Calculated properties

Te4As3PI4 in P3m1, +2.4% uniaxial strain parallel to [1-100] by DFT-LDA => theoretical bandgap energy 0.78 eV
2D heterostructure Sb2Te3/SnSe2 by HSE06 with r2SCAN's spin-orbit shift (remark: unreliable, as it has next to no gap) => theoretical energy gap of the bottom layer 1.45 eV, theoretical energy gap of the top layer 0.718 eV
BaPtCu in P-6m2 by r2SCAN meta-GGA => V/N 24.7 Å³/atom
lithium chloride in P63mc by r2SCAN meta-GGA => compression modulus 26 GPa; vs measured: LiCl (Fm-3m): bulk modulus = 29.68 GPa (298 K, isothermal)
TaTlOI4 in C2 by r2SCAN+rVV10 => V/N 31.9 Å³/atom
L12 Pt3In in Pm-3m by r2SCAN meta-GGA => SC transition temperature (mu star = 0.10) 0.64 K, SC transition temperature (mu star = 0.16) 0.12 K
Cs2Na2IrO4 in C2/m by HSE06 hybrid DFT => theoretical smallest direct band-gap energy Eg,dir 2.20 eV
Co6YP4 in P-6m2 by r2SCAN meta-GGA => E_form -0.69 eV per atom
Au3Ag2Cu3 in Immm by r2SCAN meta-GGA => real part of the dielectric constant at a wavelength of 633 nm -11, imaginary part of the relative permittivity at 633 nm 6.2
orthorhombic Nb2Ni4O9 in Pbcn by r2SCAN+U => E_form -2.07 eV per atom
Al2CuCo3 in P3m1 by PBEsol+DMFT => largest lasting magnetic moment of any d shell in the paramagnetic regime 0.552 Bohr magnetons, largest unscreened (instantaneous) d-shell local moment 1.518 Bohr magnetons, quasiparticle mass enhancement 1/Z 1.841
TiNa4S4 in P-421c by r2SCAN meta-GGA => distance to the convex hull 15 meV per atom, atomisation energy per atom 3.76 eV per atom, mass density 2.16 g/cc
WTiSe2Te2 in P3m1 by rVV10 => frequency of the lowest Γ-point optical mode (negative values denote imaginary frequencies) 19.68 cm⁻¹
Ge2Sn in I41/amd by LAK => density of states within about 0.2 eV of the Fermi energy 0.016 states/eV per atom
PdCdF6 in R-3, p-type carriers by HSE06+SOC => peak relaxation-time-normalized power factor at 300 K 20 ×10¹⁰ W/(m K² s), peak relaxation-time-normalized power factor at 600 K 19 ×10¹⁰ W/(m K² s), peak relaxation-time-normalized power factor at 900 K 17 ×10¹⁰ W/(m K² s)
Pt(111) in contact with Al2O3(100) (β-gallia structure) by r2SCAN+rVV10 with HSE06 band edges => Ec − EF at the interface 3.80 eV
AuBa2P in Fm-3m, biaxial ε∥ = +0.75%, (111) plane by HSE06 hybrid DFT => theoretical minimum direct energy gap 1.311 eV
CoTa4Si in I422, -1.6% uniaxial strain parallel to [110] by HSE06 hybrid DFT => frequency of the lowest Γ-point optical mode (negative values denote imaginary frequencies) 82.28 cm⁻¹
PtHf4Si5 in C2/m by r2SCAN meta-GGA => mass density 10.73 g/cc, energy relative to the most stable decomposition products 55 meV per atom, atomisation energy per atom 6.26 eV per atom, electronic DOS g(EF) 0.27 per eV per atom
ZnLi2H4 in Pnma by r2SCAN meta-GGA => electron band mass 0.45 m_e
Cr(110) in contact with LaAlO3(10−14) (rhombohedral perovskite structure) by r2SCAN+rVV10 with HSE06 band edges => Ec − EF at the interface 1.05 eV
IrAgO3 in Pmma by r2SCAN meta-GGA (remark: the magnetic order is undecided) => highest magnetic moment on any atom 0.12 Bohr magnetons, Js 0.05 T, magnitude of the spin polarization at the Fermi level 11 %, energy gain of the FM state over the most stable alternative spin configuration 1.6 meV per magnetic atom
AlGaMgSeSTe2 in P1 by HLE17 => theoretical bandgap energy 2.20 eV
CuCm2O4 in I4/mmm by r2SCAN meta-GGA => first-neighbor distance r(Cu–O) 1.96 angstrom, minimum Cm–O interatomic distance 2.32 angstrom
C6H6BrClKNO3S in P21/c by r2SCAN+rVV10 => absolute value of eQV_zz/h at the nitrogen nucleus 5.97 MHz, highest-frequency N NQR line 5.92 MHz, Vzz at the S nucleus 1.12 ×10²¹ V/m², EFG asymmetry parameter η at the S site 0.57, absolute value of eQV_zz/h at the sulfur nucleus 1.88 MHz, highest-frequency S NQR line 0.991 MHz
Hg2PoTe in P4/mmm by r2SCAN meta-GGA => density of states within about 0.2 eV of the Fermi energy 0.603 states/eV per atom, average Fermi velocity 7.500 10⁵ m/s
(0001)-oriented Sc4Rb2O7 surface in P-31m by r2SCAN meta-GGA => γ_surf 1.05 J/m2
BaF2(111) with a Hf3Te2(001) overlayer by r2SCAN+rVV10 => minimum distance across the interface d_min 3.35 angstrom, dipole-induced potential shift at the interface 0.00 eV
PtZnF6 in R-3, CB electrons by r2SCAN+SOC => peak relaxation-time-normalized power factor at 300 K 20 ×10¹⁰ W/(m K² s), peak relaxation-time-normalized power factor at 600 K 35 ×10¹⁰ W/(m K² s), peak relaxation-time-normalized power factor at 900 K 39 ×10¹⁰ W/(m K² s)
YCo3Zn2 in P6/mmm by r2SCAN meta-GGA => shear modulus μ 57.7 GPa, Young's modulus 150 GPa, Poisson's ratio σ 0.30, mass density 7.46 g/cc, K 127 GPa, universal anisotropic index 0.24
CdGeN2 in I-42d, at 300 K by r2SCAN meta-GGA => median mean free path (MFP) of heat-conducting phonons 370 nm, median phonon group velocity (heat-carrying modes) 3.3 km s⁻¹, median lifetime of heat-carrying phonons 91 ps
BiGaBa3 in C2/m by r2SCAN+rVV10 (remark: metallic, and in good metals electrons carry most of the heat) => B/G ratio 2.10, longitudinal sound velocity 2.48 km s⁻¹, shear-wave speed cs 1.34 km s⁻¹, Debye-averaged speed of sound 1.50 km s⁻¹, Debye temperature θD 128 K, minimum lattice thermal conductivity 0.24 W/(m K)